First-principles data

r2SCAN gives TaCu2AgS4 (I-42m, No. 121) a quadrupole coupling size (S) of 2.50 MHz and a highest NQR line (S) of 1.32 MHz.
r2SCAN+rVV10 predicts that C10H12BrNO2 (P21, No. 4) has a quadrupole coupling size (Br) of 555 MHz and a highest NQR line (Br) of 278 MHz.
r2SCAN predicts that AlCd2AgO4 (I-42m, No. 121) has a quadrupole coupling size (Al) of 0.311 MHz, a highest NQR line (Al) of 0.093 MHz, a field gradient Vzz (O) of -1.78 ×10²¹ V/m², a field gradient's asymmetry (O) of 0.82, a quadrupole coupling size (O) of 1.10 MHz and a highest NQR line (O) of 0.301 MHz.
r2SCAN+rVV10 gives InYCaCl6 (P-31c, No. 163) a quadrupole coupling size (Cl) of 7.06 MHz and a highest NQR line (Cl) of 3.77 MHz.
r2SCAN predicts that CuIrMg2 (P4/mmm, No. 123) has a quadrupole coupling size (Cu) of 17.6 MHz and a highest NQR line (Cu) of 8.78 MHz.
r2SCAN predicts that ZrMgY2O (P4/mmm, No. 123) has a quadrupole coupling size (O) of 0.029 MHz and a highest NQR line (O) of 0.009 MHz.
r2SCAN predicts that CrRu3Ga2 (P4/mmm) has a quadrupole coupling size (Ga) of 4.49 MHz and a highest NQR line (Ga) of 2.24 MHz.
r2SCAN predicts that AgMgGd (P-62m, No. 189) has a quadrupole coupling size (Mg) of 1.63 MHz and a highest NQR line (Mg) of 0.488 MHz.
r2SCAN gives hexagonal manganese arsenide a quadrupole coupling size (As) of 12.4 MHz and a highest NQR line (As) of 6.23 MHz.
r2SCAN gives AgMnHf2 (P4/mmm, No. 123) a quadrupole coupling size (Mn) of 12.6 MHz, a highest NQR line (Mn) of 3.77 MHz, a field gradient Vzz (Ag) of -4.95 ×10²¹ V/m² and a field gradient's asymmetry (Ag) of 0.00.
r2SCAN predicts that Bi2MgO6 (magnesium bismuthate) (P42/mnm, No. 136) has a quadrupole coupling size (Mg) of 3.23 MHz and a highest NQR line (Mg) of 0.910 MHz.
r2SCAN gives La5CoGa (C2/c) a quadrupole coupling size (Ga) of 15.6 MHz and a highest NQR line (Ga) of 7.88 MHz.
r2SCAN+rVV10 predicts that ZrNpSr2S6 (P21/c, No. 14) has a quadrupole coupling size (Zr) of 8.78 MHz and a highest NQR line (Zr) of 2.53 MHz.
r2SCAN gives ScNiSr2PO3 (P4/nmm, No. 129) a quadrupole coupling size (Sc) of 34.1 MHz, a highest NQR line (Sc) of 7.31 MHz, a field gradient Vzz (P) of 0.45 ×10²¹ V/m² and a field gradient's asymmetry (P) of 0.00.
r2SCAN predicts that ScSO5H (C2/c, No. 15) has a quadrupole coupling size (H) of 0.290 MHz, a highest NQR line (H) of 0.222 MHz, a field gradient Vzz (S) of -0.93 ×10²¹ V/m², a field gradient's asymmetry (S) of 0.83, a quadrupole coupling size (S) of 1.57 MHz and a highest NQR line (S) of 0.869 MHz.
r2SCAN+U+rVV10 gives TlCdMnBr5 (C2/c) a quadrupole coupling size (Mn) of 13.2 MHz and a highest NQR line (Mn) of 3.67 MHz.
r2SCAN gives tetragonal barium peroxide a quadrupole coupling size (O) of 18.1 MHz and a highest NQR line (O) of 5.44 MHz.
r2SCAN+U gives CoLa2GeO6 (P21/c, No. 14) a quadrupole coupling size (Co) of 104 MHz, a highest NQR line (Co) of 22.2 MHz, a field gradient Vzz (Ge) of -0.58 ×10²¹ V/m², a field gradient's asymmetry (Ge) of 0.35, a quadrupole coupling size (Ge) of 2.75 MHz and a highest NQR line (Ge) of 0.454 MHz.
r2SCAN+rVV10 predicts that CaBaSe2 (R3m, No. 160) has a quadrupole coupling size (Ca) of 0.331 MHz and a highest NQR line (Ca) of 0.071 MHz.
r2SCAN predicts that GdSb2O4I (P4/mmm, No. 123) has a quadrupole coupling size (Sb) of 202 MHz, a highest NQR line (Sb) of 60.7 MHz, a field gradient Vzz (O) of 8.09 ×10²¹ V/m², a field gradient's asymmetry (O) of 0.80, a quadrupole coupling size (O) of 5.01 MHz and a highest NQR line (O) of 1.37 MHz.
r2SCAN gives Al2SrBaSi2 (P-3m1, No. 164) a quadrupole coupling size (Sr) of 4.12 MHz, a highest NQR line (Sr) of 0.686 MHz, a field gradient Vzz (Al) of 0.61 ×10²¹ V/m², a field gradient's asymmetry (Al) of 0.00, a quadrupole coupling size (Al) of 2.16 MHz and a highest NQR line (Al) of 0.648 MHz.
r2SCAN+rVV10 predicts that Ba2CeBe2As4 (C2/m) has a quadrupole coupling size (Be) of 0.095 MHz and a highest NQR line (Be) of 0.054 MHz.
r2SCAN predicts that CeLuCu2O2Te2 (P4mm) has a quadrupole coupling size (Cu) of 3.96 MHz, a highest NQR line (Cu) of 2.09 MHz, a field gradient Vzz (O) of -1.54 ×10²¹ V/m², a field gradient's asymmetry (O) of 0.86, a quadrupole coupling size (O) of 0.952 MHz and a highest NQR line (O) of 0.258 MHz.
r2SCAN+U+rVV10 predicts that MnBiTlBr6 (P-31c, No. 163) has a quadrupole coupling size (Br) of 139 MHz and a highest NQR line (Br) of 75.9 MHz.